r²SCAN+rVV10 run on RbCdSbBr6 (space group P312) finished: volume of the conventional unit cell (9 atoms) = 327.8 Å³, volume per atom = 36.42 Å³
DFT (PBEsol) run on BeZn2Se3 (space group P3m1) finished: volume of the conventional unit cell = 123.0 Å³, number of atoms in the cell = 6
DFT (PBEsol) run on Ca1 N2 Sn1 (space group I-42d, #122) finished: volume of the conventional unit cell = 248.8 Å³, number of formula units Z = 4
r2SCAN meta-GGA run on Tm2In (space group I4/mcm) finished: volume of the conventional unit cell (12 atoms) = 342.8 Å³
DFT (PBEsol) run on Ba1 Ge2 Rh1 Sn1 (space group I4mm, #107) finished: volume of the conventional unit cell = 223.7 Å³, number of atoms in the cell = 10
r²SCAN+rVV10 run on Al2 Ge1 N4 Zn1 (space group Pmn2_1, #31) finished: volume of the conventional unit cell (Z = 2) = 173.1 Å³
r²SCAN+U+rVV10 run on Br6 Co1 Ru1 (space group C2, #5) finished: volume of the conventional unit cell = 426.9 Å³, number of formula units Z = 2
HISS run on L12 Pd3Sn finished: volume of the conventional unit cell = 63.45 Å³, number of atoms in the cell = 4
DFT (PBEsol) run on C1 Cr2 (space group Pnnm, #58) finished: volume of the conventional unit cell = 57.00 Å³, number of atoms in the cell = 6, volume per atom = 9.500 Å³
r2SCAN meta-GGA run on B1 Na1 O5 Te1 (space group C2, #5) finished: volume of the conventional unit cell = 321.9 Å³, number of atoms in the cell = 32
DFT (PBEsol) run on AgCd2GaSe4 (space group Cm) finished: volume of the conventional unit cell (16 atoms) = 420.8 Å³
PET-OMAD-S (machine-learned potential) run on Au1 Cu1 Hg1 S4 Sn1 (space group I-4, #82) finished: volume of the conventional unit cell (Z = 2) = 354.8 Å³
PET-OMAD-S (machine-learned potential) run on Cs2TlSbBr6 (space group Fm-3m) finished: volume of the conventional unit cell = 1587 Å³, number of atoms in the cell = 40, volume per atom = 39.68 Å³
r2SCAN meta-GGA run on Au1 Cu2 Ti1 (space group Pmmn, #59) finished: volume of the conventional unit cell (8 atoms) = 112.1 Å³
SevenNet-l3i5 (machine-learned potential) run on chalcopyrite ZnSiAs2 (space group I-42d) finished: volume of the conventional unit cell = 356.6 Å³, number of atoms in the cell = 16
r2SCAN meta-GGA run on Lu2 O6 Pu1 (space group Immm, #71) finished: volume of the conventional unit cell = 215.6 Å³, number of formula units Z = 2